With r2SCAN, we obtain for tetragonal ScMgRh2 (P4/mmm) an ε′(633 nm) of -0.62 and an imaginary permittivity ε″ at 633 nm of 18.
Calculations on rhombohedral BaZn2In (R3m) with r2SCAN yield an ε′(633 nm) of -4.1 and an imaginary permittivity ε″ at 633 nm of 6.3.
With r2SCAN, we obtain for monoclinic La2Al3Si2 (C2/m) an ε′(633 nm) of 1.5 and an imaginary permittivity ε″ at 633 nm of 27.
Calculations on trigonal Y2Mg3Au4 (P-3m1) with r2SCAN yield an ε′(633 nm) of -11 and an imaginary permittivity ε″ at 633 nm of 13.